Compound, Space group, Functional, Result
2H-tungsten(IV) selenide, -, PET-OMAD-S+D3(BJ) (machine-learned potential), unit cell volume 113.0 Å³; number of atoms in the cell 6
BaCaZr2O6, I-42m, DFT (r2SCAN), unit cell volume 279.1 Å³; number of formula units Z 2
Sc2O3 (scandium sesquioxide), R-3c, DFT (PBEsol), "unit cell volume (hexagonal axes, 30 atoms) 347.2 Å³"
Ag2SiTe3, Cc, MACE-MPA-0 (machine-learned potential), volume of the conventional unit cell 754.1 Å³; number of formula units Z 4
Ba2AgAs, Fm-3m, r2SCAN+rVV10, unit cell volume (16 atoms) 506.2 Å³
NaScSi2O6, C2/c, DFT (PBE), volume of the unit cell 467.6 Å³; number of formula units Z 4
Li2Al(CO3)(PO4), P21/m, DFT (r2SCAN), cell volume (24 atoms) 251.3 Å³
HfCoNiSi2, I-4m2, PET-OMat-S (machine-learned potential), unit cell volume (10 atoms) 134.4 Å³
TlVO2(TeO3), Cc, DFT (r2SCAN), cell volume V 535.4 Å³; number of atoms in the cell 32
Cr3GeC2, P63/mmc, DFT (r2SCAN), volume of the unit cell (12 atoms) 131.0 Å³
La2Cu4AuSn3, P-4m2, DFT (r2SCAN), volume of the conventional unit cell (Z = 1) 209.1 Å³
SrBiO3, C2/m, WC, unit cell volume 310.3 Å³; number of formula units Z 4; volume per atom 15.52 Å³
GdCrTeO6, P-31c, r2SCAN+U, unit-cell volume (Z = 2) 226.3 Å³; volume per atom 12.57 Å³
WRu5N3, P3m1, MACE-MPA-0 (machine-learned potential), unit cell volume 104.7 Å³; number of atoms in the cell 9
Pt2Si (diplatinum silicide), Fm-3m, DFT (r2SCAN), cell volume V 184.8 Å³; number of formula units Z 4
TaAu5, P-62m, DFT (PBEsol), unit cell volume (Z = 1) 101.4 Å³; volume per atom 16.89 Å³